Compound  Symmetry  Functional  Magnetization M [μ_B/atom]
K2Ag2NpSe4  C2/m  r2SCAN+rVV10  0.0